1. KF2 [R-3m, no. 166]: r2SCAN-L unit cell volume (hexagonal axes, 18 atoms) 369.1 Å³
2. Mn5S4Se [Cm, no. 8]: r²SCAN (remark: not the ground state) unit cell volume 463.1 Å³, number of atoms in the cell 20